DFT results

Crystal  Symmetry  System  Theory  Remark  Result
Ga2AlN2P  Imm2, No. 44  -  PBEsol  -  lowest zone-centre optic mode frequency (negative when imaginary) 149.7 1/cm
Na2ScSbS4  P2/m, No. 10  -  r2SCAN  -  lowest zone-centre optic mode frequency (negative when imaginary) 60.27 1/cm; average ε∞ 7.122; static refractive index n(0) averaged over directions 2.669
FeSi-type ruthenium monosilicide  -  -2% isotropic strain within the (111) plane  GAM  -  lowest zone-centre optic mode frequency (negative when imaginary) 186.3 1/cm
HfSe  P-6m2, No. 187  constrained to the TiSe lattice  PET-OMat-S (machine-learned potential)  -  lowest zone-centre optic mode frequency (negative when imaginary) 258.5 1/cm
Nb2Pd  Fmmm  -0.5% biaxial strain in the (100) plane  PBEsol  -  lowest zone-centre optic mode frequency (negative when imaginary) 92.42 1/cm
CdSn2I6  C2/m  +0.5% uniaxial strain along [100]  rVV10  -  lowest zone-centre optic mode frequency (negative when imaginary) 18.94 1/cm
2H-tungsten disulphide  -  sheared by +2.25% between the [11-20] and [0001] axes  HSE06+D3  -  lowest zone-centre optic mode frequency (negative when imaginary) 19.95 1/cm
Cr4Ru  I4/m, No. 87  -2% isotropic strain within the (001) plane  PBEsol  -  lowest zone-centre optic mode frequency (negative when imaginary) 170.8 1/cm
Cu2ZnI4  I-42m, No. 121  -  PET-MAD-S 1.6 (machine-learned potential)  -  lowest zone-centre optic mode frequency (negative when imaginary) 52.38 1/cm
YGaCO  P6_3mc, No. 186  -  MACE-MPA-0+D3(BJ) (machine-learned potential)  -  lowest zone-centre optic mode frequency (negative when imaginary) 68.04 1/cm
Al3B2P3As2  R3m, No. 160  -1.5% isotropic strain within the (0001) plane  PBEsol  doubtful: the smearing may have much effect on the result  lowest zone-centre optic mode frequency (negative when imaginary) 58.95 1/cm
2H-CuAlO2  P63/mmc  +0.8% biaxial strain in the (10-10) plane  HSE06  -  lowest zone-centre optic mode frequency (negative when imaginary) 75.36 1/cm
Cd2Zn3Te5  I-4m2  on the lattice of Mg2Zn3Te5  MACE-MPA-0 (machine-learned potential)  -  lowest zone-centre optic mode frequency (negative when imaginary) 29.40 1/cm
CsRbBr2  R-3m  at 3 GPa  PBEsol  -  lowest zone-centre optic mode frequency (negative when imaginary) 72.73 1/cm; average ε∞ 2.874; static refractive index n(0) averaged over directions 1.695; optical birefringence (extraordinary minus ordinary) 0.007
Zr3Ni2Ga  P4/mmm, No. 123  -  HSE06  -  lowest zone-centre optic mode frequency (negative when imaginary) 41.97 1/cm
Heusler Co2FeSi  -  -2.4% strain applied along the [001] axis  PBEsol  -  lowest zone-centre optic mode frequency (negative when imaginary) 211.3 1/cm
Ta7V  R-3m, No. 166  -  SevenNet-l3i5 (machine-learned potential)  -  lowest zone-centre optic mode frequency (negative when imaginary) 52.41 1/cm
Ag2CuTaTe4  P-42m, No. 111  -  PBEsol  -  lowest zone-centre optic mode frequency (negative when imaginary) 41.17 1/cm; average ε∞ 8.303; Tr(κL)/3 at room temperature 3.111 W/m-K; κ_lat ⊥ c at room temperature 2.858 W/m-K; c-axis phonon thermal conductivity κph at room temperature 3.616 W/m-K; isotropic average of the lattice thermal conductivity tensor at room temperature in the absence of isotopic disorder 3.129 W/m-K
ordered CdS0.5Te0.5  Pmn2_1, No. 31  at 1.5 gigapascals  Stillinger-Weber (force field)  -  lowest zone-centre optic mode frequency (negative when imaginary) 59.55 1/cm
β-Sn  I41/amd  -1% uniaxial strain along [001]  r2SCAN  -  lowest zone-centre optic mode frequency (negative when imaginary) 47.26 1/cm
AlMo5  Cmmm  -  HSE06  -  lowest zone-centre optic mode frequency (negative when imaginary) 144.1 1/cm
Zn2HgGe3As6  C2, No. 5  -  r2SCAN  -  lowest zone-centre optic mode frequency (negative when imaginary) 42.37 1/cm
ordered NbAs0.25P0.75  Pmm2, No. 25  under biaxial strain of -4.5% in the (001) plane, other dimensions fixed  PET-MAD-S 1.6 (machine-learned potential)  -  lowest zone-centre optic mode frequency (negative when imaginary) 82.64 1/cm
W2TiMoTe8  Pmm2  -  r2SCAN+rVV10  -  lowest zone-centre optic mode frequency (negative when imaginary) 22.14 1/cm